{"compound": "BeAuScSe3", "space_group": "P-3m1", "method": "DFT (r2SCAN)", "total magnetization per formula unit [μB]": 0.00}
{"compound": "baddeleyite-type LuOF", "method": "DFT (r2SCAN)", "total magnetization per formula unit [μB]": 0.00}
{"compound": "VZr3N4", "space_group": "Cmmm", "method": "DFT (LDA)", "remark": "another spin order may be lower", "total spin moment [μB/formula unit]": 0.83}
{"compound": "Zn(HSeO3)2·2H2O", "space_group": "P2_1/c", "method": "r2SCAN+rVV10", "magnetic moment per formula unit [μB]": 0.00}